Simulation summary

formula & space group & system & method & remark & result \\
\hline
Ca5Sr3 & #65 & - & DFT (r2SCAN) & - & nearest-neighbour Sr–Ca distance 4.01 Å; nearest-neighbour Ca–Ca distance 4.03 Å \\
Sc3CNS & #164 & - & DFT (r2SCAN) & - & compression modulus 148 GPa \\
selenium disulphide & #1 & - & r2SCAN+rVV10 shifted to the HSE06 gap & - & refractive index for 589 nm light polarised at an angle of 6° to the a-axis 2.29; refractive index at 589 nm in a direction 16° from the b axis 2.62; refractive index at 589 nm approximately along c* 2.66 \\
Mn2FeNi & P4mm & - & DFT (r2SCAN) & - & Mn 3d PDOS per atom integrated over occupied states 5.7; mean energy of the filled manganese 3d states measured from the Fermi level -2.95 eV; Fe 3d PDOS per atom integrated over occupied states 6.7; mean energy of the filled iron 3d states measured from the Fermi level -3.22 eV; Ni 3d PDOS per atom integrated over occupied states 8.8; mean energy of the filled nickel 3d states measured from the Fermi level -2.85 eV \\
TiBi3Ag3S8 & #166 & hole carriers & r2SCAN with spin–orbit coupling & The undoped crystal's own electrons and holes change the coefficient by 10 μV/K or more up to 10¹⁸ per cm³ at 600 K and up to 10¹⁹ at 900 K, and the second set's often at heavier doping and lower temperature too. Those values hang on the gap, and on giving electrons and holes the same relaxation time. r2SCAN usually makes a gap too narrow. HSE06 gives these bands a gap of 0.89 eV & Seebeck coefficient at 600 K and a carrier concentration of 1e+18 cm⁻³ 422 μV K⁻¹; Seebeck coefficient at 600 K and a carrier concentration of 1e+19 cm⁻³ 353 μV K⁻¹; Seebeck coefficient at 600 K and a carrier concentration of 1e+20 cm⁻³ 180 μV K⁻¹; Seebeck coefficient at 600 K and a carrier concentration of 1e+21 cm⁻³ 63 μV K⁻¹ \\
α-quartz-type iron(III) phosphate & - & - & r2SCAN+U shifted to the HSE06 gap & - & energy at which direct absorption first reaches 1 per micrometre 4.25 eV; calculated onset energy in excess of the band gap Eg 0.05 eV; energy at which direct absorption first reaches 10 per micrometre 4.47 eV; linear absorption coefficient (direct transitions, 589 nm) 0.00 per μm; η_max of an ideal 0.5 μm thick solar cell (direct transitions only) 0.0 % \\
alpha-thorium(IV) chloride & - & - & r2SCAN+rVV10 shifted to the HSE06 gap & - & ordinary refractive index at 589 nm 1.94; refractive index at 589 nm for light polarized along c 2.00 \\
Ca2Ru3O8 & C2/m & - & hybrid DFT (HSE06) & - & calculated direct gap Eg^dir 1.85 eV \\
Al4GaW & #182 & - & DFT (r2SCAN) & - & average volume per atom 15.1 Å³/atom \\
RuCsBr6 & #216 & 99Ru Mössbauer resonance & r2SCAN+rVV10 & - & Ru Mössbauer isomer shift with respect to ruthenium metal -0.28 mm/s; signed quadrupole coupling constant (QCC) of Ru -0.01 mm/s; electric field gradient Vzz at Ru -0.16 ×10²¹ V/m²; electric field gradient asymmetry η at the ruthenium nucleus 0.00 \\
Cs2Sb4S7 & P21/c & - & r2SCAN+rVV10 shifted to the HSE06 gap & - & long-wavelength refractive index 2.59; ε∞ 6.73; refractive index at 589 nm 2.93; birefringence in the long-wavelength limit 0.365; birefringence at 589 nm 0.561; energy at which direct absorption first reaches 1 per micrometre 2.49 eV \\
PuRhInO6 & #163 & - & DFT (r2SCAN) & - & net spin moment 0.00 μ_B/atom \\
C4H7N3Te2 & #14 & - & DD-RSH-CAM & doubtful: the cells may differ in a second way, such as a distortion that only some of them made, so their differences needn't come from the stated change & calculated minimum direct energy gap 2.222 eV \\
CuGa5Se4 & I-4 & neutral Cu vacancy, Cu-rich & r2SCAN+rVV10 & - & energy of formation 0.10 eV \\
LaMgAuGa & F-43m & - & DFT (r2SCAN) & - & elastic stiffness C11 94.1 GPa; elastic stiffness C12 55.8 GPa; elastic stiffness C44 18.4 GPa \\
Ca2CN2I2 & #12 & - & derived from diffusion Monte Carlo on cohesion (with LDA's fixed nodes) and from the RPA on formation and cohesion (on r2SCAN's orbitals) & - & RPA underestimate of E_coh 0.26 eV/atom \\
Pt(001)/SrO-terminated SrTiO3(001) interface & - & - & r2SCAN+rVV10 & - & interlayer distance at the interface 2.43 Å \\
Ga7Ti2V7O32 & P1 & - & DFT (r2SCAN) & - & average volume per atom 9.8 Å³/atom \\
K2P2O5F2 & #15 & - & DFT (r2SCAN) & - & rms vibrational amplitude of K in the a direction at 298 K 0.157 Å; RMS atomic displacement (K, b axis, 298 K) 0.185 Å; rms thermal displacement of K atoms parallel to c at 298 K 0.138 Å; rms vibrational amplitude of P in the a direction at 298 K 0.134 Å; RMS atomic displacement (P, b axis, 298 K) 0.158 Å; rms thermal displacement of P atoms parallel to c at 298 K 0.129 Å \\
Sn4GaMg3Sr2 & #115 & - & DFT (r2SCAN) & - & N(EF) 0.21 per eV per atom \\
Na3HBrCl & #11 & - & r2SCAN+rVV10 shifted to the HSE06 gap & - & long-wavelength refractive index 1.56; ε∞ 2.44; refractive index at 589 nm 1.59; birefringence in the long-wavelength limit 0.013; birefringence at 589 nm 0.016; νd 31 \\
CrPt & P4/mmm & - & DFT (PBEsol) & not the ground state & density 15.55 g/cc; mean NN distance 2.635 Å; unit-cell parameter a 2.635 Å; c-axis length 3.799 Å; mean bond length between the Cr site and its 12 nearest neighbours 2.653 Å \\
Y5AsP4 & #71 & - & DFT (r2SCAN) & - & mean energy of the filled phosphorus 3p states measured from the Fermi level -2.22 eV \\
Pb2BaTe3 & #164 & - & DFT-LDA & doubtful: it includes the strain energy of another functional's geometry & formation energy per atom -0.78 eV/atom \\
C8H8N2O2 & P-1 & - & r2SCAN with spin–orbit coupling & - & VB spin splitting 0.00 meV; coefficient α of the SOC-induced valence-band spin splitting 0.00 eV Å; spin-splitting energy ΔE (CB) 0.00 meV; spin-splitting coefficient αCB 0.00 eV Å \\
Ni13Eu3B2 & #191 & - & DFT (r2SCAN) & - & worst-axis resistivity scaling figure of merit ρ0 × λ 18.1 ×10⁻¹⁶ Ω m²; transport spin polarization -34 % \\
InSe3 & P1 & at 600 K & r2SCAN+rVV10 & - & phonon frequency below which 50% of the heat is carried for a grain size of 100 nm 29 cm^-1; phonon frequency below which 90% of the heat is carried for a grain size of 100 nm 77 cm^-1 \\
GaCuTi6 & #53 & - & DFT (r2SCAN) & the magnetic order is undecided & maximum on-site magnetic moment 0.34 μB; μ0M 0.00 T; abs(P(EF)) 0.00 %; energy advantage of parallel spin alignment over the best alternative arrangement -2 meV per magnetic atom \\
cubic InP(110)/hexagonal SrIn2P2(10-10) stack & - & - & r2SCAN+rVV10 with HSE06 band edges & - & ΔEv (InP relative to SrIn2P2) -1.45 eV; ΔEc (InP relative to SrIn2P2) -1.08 eV \\
Dy10Se11S3 & P2/m & - & r2SCAN+rVV10 & - & maximum plasma energy ħω_p 3.28 eV; ωp,max/ωp,mid 2.8 \\
Hf6Ge2B & #189 & - & DFT (r2SCAN) & - & average partial charge on hafnium by Bader partitioning 0.96 e; average partial charge on germanium by Bader partitioning -1.86 e; average partial charge on boron by Bader partitioning -2.06 e \\
Li2KRbTe2 & #99 & - & DFT (PBEsol) & - & electron band mass 0.24 m₀ \\